Simulation summary

Compound & Symmetry & Method & Absorption of a small sphere in water (400 to 700 nm) [μm²/μm³] & Absorption of a small sphere in water (700 to 1350 nm) [μm²/μm³] \\
\hline
tetragonal HfCoSr2O6 & P4/mmm & r2SCAN+U & 19 & 7.0 \\
Co$_3$Fe & Pm$\bar{3}$m & r2SCAN & 16 & 4.2 \\
Ag$_2$PTeSe$_4$ & P1 & r2SCAN+rVV10 & 13 & 4.3 \\
Al$_7$Ag$_2$Sr$_3$ & R$\bar{3}$m & r2SCAN & 17 & 5.3 \\
Ni$_4$Ca$_3$Ge$_4$ & I$\bar{4}$3m & r2SCAN & 19 & 5.3 \\
Au$_6$HfY & Pmm2 & r2SCAN & 20 & 5.9 \\
Rh$_2$YP & Cmcm & r2SCAN & 16 & 4.8 \\
Ca2Pd5Zn2Sb & P4/mbm & r2SCAN & 19 & 4.1 \\
Al$_2$Cu$_4$La$_3$ & C2/m & r2SCAN & 23 & 4.4 \\
MoVNb & Imma & r2SCAN & 8.6 & 2.7 \\
Co$_5$MnTi$_4$ & P4/mmm & r2SCAN & 7.8 & 4.6 \\
Ni3ZnN & Pm-3m & r2SCAN & 16 & 9.5 \\
Ag$_2$GeAsSe$_4$ & P1 & r2SCAN & 9.8 & 5.5 \\
Pt$_3$Si$_2$ & Cmcm & r2SCAN & 16 & 5.7 \\
Mo$_9$Rb$_2$S$_{11}$ & R$\bar{3}$c & r2SCAN & 8.0 & 2.9 \\
Sn$_6$PdBa & P4/mmm & r2SCAN & 12 & 4.3 \\
Mo$_8$Nb$_2$Hf & C2/m & r2SCAN & 10 & 3.7 \\
In$_6$Pd$_2$Rh & P$\bar{3}$m1 & r2SCAN & 22 & 2.7 \\
Al$_3$Ga$_4$AuLa$_2$ & P$\bar{4}$m2 & r2SCAN & 12 & 3.9 \\
Sn$_3$Ta$_{12}$As & Pmmm & r2SCAN & 11 & 4.2 \\
MoRhP & Pnma & r2SCAN & 10 & 3.4 \\
AlNi$_2$Ho$_2$ & Immm & r2SCAN & 19 & 5.4 \\
ZnPt$_4$La & P$\bar{6}$m2 & r2SCAN & 15 & 4.6 \\
InFe$_4$Zr & F$\bar{4}$3m & r2SCAN & 15 & 5.4 \\